Simulation summary

1. Lu3GeC [No. 63]: r2SCAN meta-GGA cell volume V (Z = 4) 404.8 Å³
2. CdLaPd intermetallic [No. 189]: PET-OMAD-S (machine-learned potential) cell volume V 207.1 Å³, number of formula units Z 3
3. cesium potassium platinum selenide (CsKPt3Se4) [No. 42]: rev-vdW-DF2 (remark: doubtful: it relaxed to a cell whose proportions differ from the given one's by over 8%) cell volume V 1014 Å³, number of formula units Z 4
4. rubidium titanium tungsten oxide (Rb2TiW3O12) [No. 5]: r2SCAN meta-GGA cell volume V 542.9 Å³, number of formula units Z 2, volume per atom 15.08 Å³
5. AlGe [P63/mmc]: r2SCAN meta-GGA cell volume V 90.76 Å³, number of formula units Z 2
6. cadmium copper zinc oxide (CdCu2ZnO4) [No. 65]: r2SCAN meta-GGA cell volume V 166.4 Å³, number of formula units Z 2
7. WNi2Ir intermetallic [No. 59]: r2SCAN meta-GGA cell volume V 101.3 Å³, number of formula units Z 2
8. NbZrCN [No. 160]: TM cell volume V (hexagonal axes) 139.6 Å³, number of atoms in the cell 12
9. Y2PdGa2 intermetallic [No. 12]: r2SCAN meta-GGA cell volume V 428.9 Å³, number of formula units Z 4, volume per atom 21.45 Å³
10. zirconium cobalt bismuth antimonide (Zr2Co2BiSb) [No. 115]: PET-OMat-S (machine-learned potential) cell volume V (Z = 1) 117.1 Å³, volume per atom 19.51 Å³
11. Au3VSe4 [P-43m]: GGA-PBEsol cell volume V (8 atoms) 210.1 Å³
12. beta-SrCN2: r2SCAN meta-GGA cell volume V (hexagonal axes, Z = 3) 206.3 Å³, volume per atom 17.19 Å³
13. chromium tantalum carbide (CrTaC2) [No. 123]: GGA-PBE cell volume V (4 atoms) 41.38 Å³, volume per atom 10.35 Å³
14. Pb3ZnSeTe3 [No. 6]: GGA-PBEsol cell volume V 270.3 Å³, number of atoms in the cell 8
15. ordered Ta0.25Nb0.75N [No. 25]: r2SCAN meta-GGA cell volume V (8 atoms) 85.22 Å³, volume per atom 10.65 Å³
16. Ni3CuAl4 [P2/m]: MACE-MPA-0 (machine-learned potential) cell volume V (8 atoms) 99.70 Å³
17. CuAsO4 [No. 82]: r2SCAN meta-GGA cell volume V (Z = 2) 153.8 Å³
18. defect chalcopyrite ZnGa2Se4 [I-4]: SCAN cell volume V 336.3 Å³, number of formula units Z 2
19. MgAuAg [I4mm]: MACE-MPA-0 (machine-learned potential) cell volume V 109.6 Å³, number of atoms in the cell 6
20. scandium tungsten oxide (ScWO4) [No. 4]: r2SCAN+U cell volume V 138.8 Å³, number of atoms in the cell 12
21. alpha-Pt2Si: r2SCAN meta-GGA cell volume V (Z = 2) 92.65 Å³
22. Nb2ReAu2 [I4/mmm]: r2SCAN meta-GGA cell volume V (Z = 2) 168.8 Å³
23. SnClF [Pnma]: r2SCAN+rVV10 cell volume V 276.4 Å³, number of atoms in the cell 12
24. nickel antimonide (Ni5Sb2) [No. 12]: r2SCAN meta-GGA cell volume V (28 atoms) 372.1 Å³
25. antifluorite Li2S: GGA-PBE cell volume V (Z = 4) 186.2 Å³
26. strontium antimonide (SrSb2) [No. 11]: GGA-PBEsol cell volume V 182.3 Å³, number of atoms in the cell 6
27. C14 TaCo2: EAM (force field) cell volume V (12 atoms) 156.2 Å³
28. zirconium gallium oxide (Zr3GaO) [No. 63]: r2SCAN meta-GGA cell volume V 339.0 Å³, number of formula units Z 4, volume per atom 16.95 Å³
29. BiSbSeTe2 [No. 160]: optB88-vdW cell volume V (hexagonal axes, Z = 3) 504.8 Å³
30. CaCo2SiGa [No. 107]: r2SCAN+rVV10 cell volume V (10 atoms) 154.0 Å³, volume per atom 15.40 Å³
31. Zr3Ga2 intermetallic [No. 127]: PET-OMAD-S (machine-learned potential) cell volume V (Z = 2) 193.9 Å³, volume per atom 19.39 Å³
32. copper chloride (CuCl) [No. 129]: PET-MAD-S 1.6+D3(BJ) (machine-learned potential) cell volume V (4 atoms) 74.39 Å³